Simulation summary

r2SCAN gives M'-type GdTaO4 (+2% (001) biaxial strain) a softest optical mode frequency at q = 0 (negative if unstable) of 95.67 cm-1.

r2SCAN predicts that KNiIO6 (No. 149) has an electronic part of the relative permittivity (εel) of 4.36, an ε_ionic of 3.43, a refractive index of 2.09, an optical birefringence of 0.721, a normal-incidence reflectivity from ε∞ of 0.124 and an electronic polarisability of 16.3 Å³ per formula unit.

r2SCAN gives the (010) Cs2Li2GeO4 surface (No. 2) (outermost layer CsO, subsurface Li, from the bulk band edges) a surface ionization potential of 3.40 eV.

r²SCAN+rVV10 gives P21/m TaSe3(10-1) on P-62m TaN(11-20) an ideal work of separation of 0.30 J m-2.